Computed values

Task: estimate the r²SCAN+SOC result for HfAu2Al [#194].
Answer: cell volume (Z = 2) 144.6 Å³

Q: What does r2SCAN give for Nb8Re [#139]?
A: The cell volume (18 atoms) is 315.9 Å³ and the volume per atom is 17.55 Å³.

Q: What does PET-OMat-S (machine-learned potential) give for LaTiO2S [#123]?
A: The cell volume (5 atoms) is 76.88 Å³.

Task: estimate the rSCAN result for Li3SeH [Pm-3m].
Answer: cell volume 61.47 Å³ and number of atoms in the cell 5

Task: estimate the HSE06+D3 result for 1T-HfS2 [P-3m1].
Answer: cell volume 63.72 Å³ and number of atoms in the cell 3

Q: What does PET-OMat-S (machine-learned potential) give for Ti6MoWGe4 [#12]?
A: The cell volume is 377.7 Å³ and the number of formula units Z is 2.

Q: What does r2SCAN give for In3O [#164]?
A: The cell volume is 169.8 Å³, the number of atoms in the cell is 8 and the volume per atom is 21.23 Å³.

Task: estimate the r2SCAN result for La2ScPt4Ge3 [#115].
Answer: cell volume (Z = 1) 201.0 Å³

Task: estimate the r2SCAN result for ThCo4Sb [#216].
Answer: cell volume (24 atoms) 383.5 Å³

Task: estimate the HSE06+D3 result for Bi4GeTe7 [#164].
Answer: cell volume 373.9 Å³ and number of formula units Z 1

Q: What does optB86b-vdW give for BiTaMo2S6 [#12]?
A: The cell volume is 805.2 Å³ and the number of formula units Z is 4.

Q: What does r2SCAN give for LiGdCu2P2 [P-3m1]?
A: The cell volume is 90.78 Å³ and the number of formula units Z is 1.

Q: What does MACE-MPA-0 (machine-learned potential) give for Ca3MnGa3Ge2 [#189]?
A: The cell volume is 191.5 Å³, the number of atoms in the cell is 9 and the volume per atom is 21.28 Å³.

Q: What does PBE give for α-CdSO4?
A: The cell volume is 156.4 Å³, the number of atoms in the cell is 12 and the volume per atom is 13.04 Å³.

Q: What does PBE give for ordered Mg0.5Zn0.5O [#156]?
A: The cell volume (4 atoms) is 48.99 Å³ and the volume per atom is 12.25 Å³.

Task: estimate the r2SCAN result for Pd3Ge [#194].
Answer: cell volume 118.2 Å³ and number of formula units Z 2

Q: What does r2SCAN give for Ag3F8 [#14]?
A: The cell volume is 299.4 Å³ and the number of atoms in the cell is 22.

Q: What does r2SCAN give for NaSbO2 [#15]?
A: The cell volume (16 atoms) is 244.6 Å³.

Q: What does r²SCAN+U+rVV10 give for CrNbO5 [#11]?
A: The cell volume (Z = 2) is 182.8 Å³ and the volume per atom is 13.06 Å³.

Task: estimate the PET-OMat-S (machine-learned potential) result for ordered Ta0.8Nb0.2C [#12].
Answer: cell volume 225.4 Å³ and number of atoms in the cell 20

Task: estimate the PET-MAD-S 1.6 (machine-learned potential) result for AlCu [#166].
Answer: cell volume (hexagonal axes, 6 atoms) 80.22 Å³

Q: What does r²SCAN+rVV10 give for Ba3BiAs [Pnma]?
A: The cell volume (20 atoms) is 893.2 Å³.

Q: What does PET-OMat-S (machine-learned potential) give for In6NSb5 [P-4m2]?
A: The cell volume (Z = 1) is 386.0 Å³.

Task: estimate the MACE-MPA-0 (machine-learned potential) result for SrBi2Sc2O7 [#155].
Answer: cell volume (hexagonal axes) 707.1 Å³, number of atoms in the cell 36 and volume per atom 19.64 Å³

Q: What does r2SCAN give for ordered Sn0.75Si0.25O2 [#71]?
A: The cell volume is 263.2 Å³ and the number of atoms in the cell is 24.

Q: What does r2SCAN give for SrEuTh2P4 [#119]?
A: The cell volume is 427.2 Å³, the number of atoms in the cell is 16 and the volume per atom is 26.70 Å³.

Q: What does r²SCAN0 give for cubic AlP?
A: The cell volume (Z = 4) is 163.0 Å³ and the volume per atom is 20.38 Å³.

Task: estimate the PBEsol result for Mg2ZnCdSn2O8 [#44].
Answer: cell volume 339.0 Å³, number of formula units Z 2 and volume per atom 12.11 Å³

Task: estimate the r2SCAN result for La2NiGa12 [P4/nbm].
Answer: cell volume (Z = 2) 568.2 Å³ and volume per atom 18.94 Å³

Q: What does PET-MAD-S 1.6 (machine-learned potential) give for Sn3Ge4Si3 [#8]?
A: The cell volume is 509.3 Å³ and the number of formula units Z is 2.

Q: What does PET-OMat-S (machine-learned potential) give for TaNbN2 [#187]?
A: The cell volume is 43.35 Å³ and the number of formula units Z is 1.

Task: estimate the MACE-MPA-0 (machine-learned potential) result for Zr5NbB5 [C2/m].
Answer: cell volume (Z = 2) 338.1 Å³